Formula, Symmetry, Theory, Remark, Energy relative to the composition-weighted average of AlAs and AlSb in their F-43m forms [meV/atom]
ordered AlSb0.75As0.25, P-43m, MS2, doubtful: it includes the strain energy of another functional's geometry, 25.22